Task: estimate the r2SCAN+rVV10 result for Fm-3m Co(100) on R-3m B6O(01-12) (remark: this method failed a lab check: work of separation).
Answer: separation work 3.30 J m⁻²

Q: What does r2SCAN+rVV10 give for cubic ScSe(100) on top of tetragonal TiAl(001)?
A: The separation work is 2.80 J m⁻², the shortest nearest-neighbor distance across the interface is 2.79 angstrom and the CPD is -1.78 eV.

Task: estimate the r2SCAN+rVV10 result for cubic Li2S(110) on top of monoclinic ScAl3N4(010) [wurtzite (11-20)].
Answer: separation work 1.08 J m⁻², shortest nearest-neighbor distance across the interface 1.93 angstrom and interface dipole Δ 0.00898 eV

Task: estimate the r2SCAN+rVV10 result for cubic IrP3(110) on top of cubic BaZrO3(110), fit 2.
Answer: separation work 1.48 J m⁻², shortest nearest-neighbor distance across the interface 1.64 angstrom and interface dipole Δ 1.13 eV